Simulation summary

Calculations on cubic ScMgRuSb [F-43m] with r²SCAN yield a magnetic moment of 0.00 μB per formula unit.
With GGA-PBEsol, we obtain for LiTaF6 [Fm-3m] a magnetic moment of 0.00 μB/formula unit.
With GGA-PBEsol, we obtain for trigonal Ta3Co7MoAl [P3m1] a total magnetic moment per formula unit of 0.43 Bohr magnetons.
Calculations on tetragonal Ni2MnSi [P4/mmm] with r²SCAN yield a magnetic moment of 0.00 μB/formula unit.
Calculations on tetragonal TlBCl4 [P-42_1c] with r²SCAN yield a magnetic moment of 0.00 μB per formula unit.
Calculations on β-NaFeO2-type lithium thiogallate with r2SCAN+rVV10 yield a total magnetic moment per formula unit of 0.00 μB.
Calculations on trigonal Ni7Pd2 [P-31m] with GAM (remark: another spin order may be lower) yield a total magnetic moment of 5.61 μB per formula unit.
Calculations on tetragonal Sr4As2S [I-42d] with r²SCAN yield a total magnetic moment of 0.00 μB/formula unit.
Calculations on orthorhombic Ag2NiGeO4 [Pmm2] with PBE+U (remark: another spin order may be lower) yield a total magnetic moment per formula unit of 1.32 μB.
With r2SCAN+rVV10, we obtain for orthorhombic InMoO4 [Cmmm] (remark: the magnetic order is undecided) a magnetic moment per formula unit of 1.00 μB.
With r2SCAN+rVV10, we obtain for rhombohedral Ba2BiBr [R-3m] a total spin moment of 0.00 μB/formula unit.
Calculations on tetragonal YHfSn [P4/nmm] with r²SCAN (remark: the magnetic order is undecided) yield a total magnetic moment per formula unit of 0.07 μB.
Calculations on monoclinic NiCrF5 [C2/c] with vdW-DF-C09 (remark: other calculations of this phase find no net moment) yield a net magnetic moment of 4.89 μB/formula unit.
With r2SCAN+rVV10, we obtain for trigonal Zr2NCl [P-3m1] a total magnetic moment per formula unit of 0.00 μB.
Calculations on orthorhombic TaIr [Pnma] with GGA-PBE yield a magnetic moment of 0.00 μB/formula unit.
Calculations on CsPuSnTe3 [P21/m] with r2SCAN+rVV10 yield a total spin moment of 5.00 μB/formula unit.
With r2SCAN+U+rVV10, we obtain for TiW2O7 [Pnna] (remark: the magnetic order is undecided) a magnetic moment of 2.0 μB/formula unit.
With GGA-PBE, we obtain for cubic Y4Pt7Al6 [Im-3m] a total magnetic moment of 0.00 μB/formula unit.
With HSE, we obtain for trigonal ErAgTe2 [P3m1] (remark: 4f moments left out) a net magnetic moment of 0.00 μB/formula unit.
With r²SCAN, we obtain for trigonal BaMn2F6 [P-31m] a total spin moment of 10.00 μB/formula unit.
With r2SCAN+rVV10, we obtain for hexagonal Cu6InGe [P-6m2] a total magnetic moment per formula unit of 0.00 Bohr magnetons.
Calculations on cubic MgAgIn [F-43m] with r²SCAN yield a total spin moment per formula unit of 0.00 μB.
With WC, we obtain for YCrF6 [R-3] (remark: other calculations of this phase find no net moment) a total magnetic moment per formula unit of 3.00 μB.
Calculations on L21 TiFe2Ga with r2SCAN+SOC (remark: doubtful) yield a magnetic moment of 3.63 μB per formula unit.
With AM05, we obtain for tetragonal Sc2FeTl4Sn2 [I4/mmm] (remark: another spin order may be lower) a net magnetic moment of 1.26 μB per formula unit.
With r²SCAN, we obtain for thiospinel Lu2FeS4 a total magnetic moment of 0.00 μB per formula unit.
With r²SCAN, we obtain for K3MoSe4 [I-43m] (remark: another spin order may be lower) a magnetic moment per formula unit of 1.00 μB.
Calculations on cubic CrFe3Se4 [P-43m] with r2SCAN+SOC (remark: doubtful; another spin order may be lower) yield a total spin moment per formula unit of 7.99 μB.
With r2SCAN+U+rVV10, we obtain for triclinic PdV2O6 [P-1] a magnetic moment per formula unit of 0.00 μB.
Calculations on Co2GaBiO6 [R3] with LDA (remark: not the ground state) yield a magnetic moment of 3.02 μB/formula unit.
Calculations on MnRhZn2 [P4/mmm] with GGA-PBEsol (remark: another spin order may be lower) yield a net moment of 3.97 μB/formula unit.
Calculations on tetragonal ThFe4As2 [P4_2/mnm] with r²SCAN yield a total spin moment per formula unit of 10.09 μB.